Computed values

Task: estimate the r2SCAN result for tetragonal Ti-V-Mo compound TiVMo4 (space group No. 123).
Answer: states at the Fermi level per eV per atom of its element (Ti 3d) 0.71, states at the Fermi level per eV per atom of its element (V 3d) 0.73 and states at the Fermi level per eV per atom of its element (Mo 4d) 0.40

Task: estimate the r2SCAN result for orthorhombic Na2HoMoO4(PO4) (space group No. 73).
Answer: quadrupole coupling size (Mo) 2.51 MHz, highest NQR line (Mo) 0.692 MHz, field gradient Vzz (P) 1.44 ×10²¹ V/m² and field gradient's asymmetry (P) 0.15